According to DFT-r2SCAN, dibarium trisilicate [P21] has a free path beyond which half of the heat is carried at 300 K by the Boltzmann equation in r2SCAN of 13.9 nm and a share of the heat-carrying phonons' scattering that is by four-phonon collisions at 300 K by the Boltzmann equation in r2SCAN of 15.0 %.

According to DFT-r2SCAN, Ga2SbP [R3m] has a free path beyond which half of the heat is carried at 300 K by the Boltzmann equation in r2SCAN of 204.1 nm and a share of the heat-carrying phonons' scattering that is by four-phonon collisions at 300 K by the Boltzmann equation in r2SCAN of 11.4 %.

At the r²SCAN+rVV10 level, Rb2NpO4 [I4/mmm] shows a free path beyond which half of the heat is carried at 300 K by the Boltzmann equation in r2SCAN of 11.0 nm and a share of the heat-carrying phonons' scattering that is by four-phonon collisions at 300 K by the Boltzmann equation in r2SCAN of 12.6 %.

According to DFT-r2SCAN, LiMn(PO4)(OH) [P-1] has a free path beyond which half of the heat is carried at 300 K by the Boltzmann equation in r2SCAN of 23.1 nm and a share of the heat-carrying phonons' scattering that is by four-phonon collisions at 300 K by the Boltzmann equation in r2SCAN of 9.7 %.

According to DFT-r2SCAN, Li2ScMgSnSb [R3m] has a free path beyond which half of the heat is carried at 300 K by the Boltzmann equation in r2SCAN of 36.1 nm, a share of the heat-carrying phonons' scattering that is by four-phonon collisions at 300 K by the Boltzmann equation in r2SCAN of 13.3 % and a share of the lattice thermal conductivity in r2SCAN at 300 K that is left in grains of 50 nm of 57 %.